First-principles data

Calculations on AgGaP2SeS5 in P1 with rev-vdW-DF2 yield a unit-cell volume of 210.1 Å³ and a number of formula units Z of 1. Calculations on Ba2Cu3O4Cl2 in I4/mmm with HSE06+D3 yield a unit-cell volume (22 atoms) of 403.3 Å³.